Calculated properties

With r²SCAN and HSE06, we obtain for CuB2O4 (I-42d) a maximum TSM electromechanical coupling k² of 0.4 %, a thin-film piezo coefficient e31f (max.) of 0.17 C/m² and a highest figure of merit for piezoelectric energy harvesting of 0.6 GPa. With r2SCAN meta-GGA, we obtain for orthorhombic HoNiC₂ (Amm2, #38) a real part of the dielectric function at 633 nm of 8.3 and an imaginary part of the relative permittivity at 633 nm of 16. With r²SCAN+rVV10, we obtain for monoclinic Ba₄PtHgI₂ (P2/m, #10) a minimum barium–platinum bond distance d_min of 3.12 Å, a minimum barium–mercury bond distance d_min of 3.32 Å and a minimum barium–iodine bond distance d_min of 3.62 Å. With r²SCAN+rVV10, we obtain for tetragonal RbNaTe (P4/nmm, #129) a minimum sodium–tellurium bond distance d_min of 3.12 Å and a minimum rubidium–tellurium bond distance d_min of 3.67 Å. Calculations on monoclinic La₃SmN₄ (P2/c, #13) with r2SCAN meta-GGA yield an electron DOS effective mass of 0.63 mₑ, an effective density of states for electrons at T = 300 K of 1.2e+19 cm⁻³, an energy distance from the lowest conduction band to the next of 0.00 eV, a hole eff. mass of 0.76 mₑ, a hole density-of-states effective mass of 2.6 mₑ and an effective DOS Nv (T = 300 K) of 1.1e+20 cm⁻³. With r2SCAN meta-GGA, we obtain for trigonal Ti₃TaAl₂ (P-3m1, #164) a reflectivity at 450 nm of 53 %, a reflectivity at 550 nm of 53 %, a reflectivity at 633 nm of 54 % and a reflectivity at 650 nm of 54 %. Calculations on orthorhombic Y₃Ir₂Ga₉ (Immm, #71) with r2SCAN meta-GGA yield a ρλ along the worst axis of 36.8 ×10⁻¹⁶ Ω m². Calculations on an interstitial H atom in orthorhombic CaTiO₃ with r²SCAN with HSE06 band edges (remark: By its imaginary polar vibration the perfect crystal would distort at 0 K, and these numbers are for the undistorted form) yield a (1+/0) donor level above the valence band of 3.92 eV and a (1+/0) donor level below the conduction band of 0.00 eV. With a dielectric-dependent hybrid + SOC, we obtain for SrZr0.25Hf0.75O3/PbZrO3 on SrZr0.25Hf0.75O3(001) (remark: this method failed a lab check: barrier for electrons) a CBM of PbZrO₃ relative to SrZr₀.₂₅Hf₀.₇₅O₃ of -1.391 eV. With r²SCAN shifted to the HSE06 gap + SOC, we obtain for orthorhombic RbPb₂F₅ (Immm, #71) a long-wavelength refractive index of 1.75, a high-frequency dielectric constant of 3.07, a RI at 589 nm of 1.79, a birefringence Δn at long wavelengths of 0.026, a birefringence (λ = 589 nm) of 0.031 and an Abbe coefficient of 28. With rev-vdW-DF2, we obtain for half-Heusler HfPtGe a volume per atom of 19.6 Å3/atom. With r2SCAN meta-GGA, we obtain for orthorhombic CaNb₃O₆ (Immm, #71) a % change in a per 1% change in cell volume of 0.47, a Δb/b (%) per 1% ΔV/V of 0.28 and an axial strain εc (%) at a volume strain of 1% of 0.25. Calculations on amorphous Si₀.₄₈Y₀.₄₅Ti₀.₀₇O₁.₄N₀.₂₅ with a learned potential yield a mass density of 3.891 g/cc, a total atomic number density of 75.051 atoms/nm³ and a cation coordination number (average) of 5.267. With r²SCAN shifted to the HSE06 gap, we obtain for Ca2InRh3O8 (R3m) a refractive index perpendicular to the c axis at 589 nm of 2.74 and an index of refraction for c-polarized light (589 nm) of 2.47. With r2SCAN meta-GGA, we obtain for tetragonal WRu₃ (I4/mmm, #139) a compression modulus of 333 GPa. With r²SCAN+rVV10, we obtain for FeTaSe4 (P2/m) a DOS(EF) (with SOC) of 0.22 per eV per atom. Calculations on orthorhombic FeCo₂B (Pnma, #62) with r2SCAN meta-GGA yield a compression modulus of 233 GPa. Calculations on the Tm/SiGe (100) metal-semiconductor junction with r²SCAN with HSE06 band edges (remark: 4f levels left out) yield a Schottky barrier height for electrons of 0.26 eV and a Schottky barrier height for holes of 0.77 eV. Calculations on AgPtO3 (R-3) with r2SCAN meta-GGA yield a volume per atom of 12.6 Å3/atom. With r2SCAN meta-GGA, we obtain for orthorhombic La₃TiO₄Cl₅ (Pnma, #62) ((100) in-plane biaxial strain of -2%) a volume per atom of 19.1 Å3/atom. With r2SCAN meta-GGA, we obtain for orthorhombic CaLaRh₂Al₄ (Amm2, #38) a C44 of 31.2 GPa, a C55 of 40.5 GPa and a C66 of 71.1 GPa. With r2SCAN meta-GGA, we obtain for tetragonal La₃YCu₄ (P4/mmm, #123) an unscreened free-carrier plasma energy ħω_p of 4.92 eV, a minimum unscreened plasma energy over polarizations of 4.25 eV, a lowest-energy plasmon of 11.63 eV, a −ε1/ε2 at 633 nm of 0.19, a percentage of solar radiation absorbed by an opaque slab of 41 % and a T_vis of a 10 nm film of 33 %. Calculations on monoclinic Mg₅S₄Se (C2/m, #12) with mTASK (remark: doubtful) yield an electron effective mass of 0.37 mₑ. With r2SCAN meta-GGA, we obtain for Sc3CO2 (Immm) a net magnetization of 0.00 μB per atom. Calculations on tetragonal BaPdSnSi₂ (I4mm, #107) with r2SCAN meta-GGA yield a plasma energy of 5.05 eV, a vF,rms of 8.13 ×10⁵ m/s, a ρλ of 16.4 ×10⁻¹⁶ Ω m², a smallest principal plasma frequency of 3.86 eV, a max. plasma freq. of 5.55 eV and a ρλ along the most favorable axis of 14.0 ×10⁻¹⁶ Ω m². Calculations on tetragonal NbPd₉Sn₂ (P4/mmm, #123) with r2SCAN meta-GGA yield an interband imaginary permittivity ε″ at 0.5 eV of 43, an interband imaginary permittivity ε″ at 0.75 eV of 50, an interband imaginary permittivity ε″ at 1 eV of 42, an interband imaginary permittivity ε″ at 1.25 eV of 49, an interband imaginary permittivity ε″ at 1.5 eV of 51 and an interband imaginary permittivity ε″ at 2 eV of 35. With PBEsol+DMFT at 600 K, we obtain for hexagonal FeTe (P6₃/mmc, #194) (double counting: following, bands: pbesol, kelvin: 600) a percentage of magnetic-ion-derived states at the poorer edge of the DMFT gap Eg, reported as 0 if Eg is zero or set by a wide band of 0.00 %. Calculations on MgAg9Al2 (P4/mmm) with r2SCAN meta-GGA yield a position of the reflectivity dip of 440 nm and a R at the reflectance dip of 53 %. With r²SCAN+rVV10, we obtain for PtC10N2H8Br2Cl2 (P-1) an E above hull of 287 meV/atom, a cohesive energy of 4.78 eV per atom, a ρ of 3.05 g/cc and a formation enthalpy with spin-orbit coupling of -0.091 eV per atom. Calculations on monoclinic Li₂TaO₃ (C2/m, #12) (Imm2 atomic arrangement) with r2SCAN meta-GGA yield a volume per atom of 9.1 Å3/atom. Calculations on orthorhombic Ca₈Pt₂Au₃ (Cmmm, #65) with r2SCAN meta-GGA yield an interband imaginary permittivity ε″ at 0.5 eV of 68, an interband imaginary permittivity ε″ at 0.75 eV of 52, an interband imaginary permittivity ε″ at 1 eV of 29, an interband imaginary permittivity ε″ at 1.25 eV of 29, an interband imaginary permittivity ε″ at 1.5 eV of 22 and an interband imaginary permittivity ε″ at 2 eV of 9.0. With r2SCAN meta-GGA, we obtain for BaInGa2Sn (Imm2) an interband imaginary permittivity ε″ at 3 eV of 16 and an interband imaginary permittivity ε″ at 5 eV of 4.7.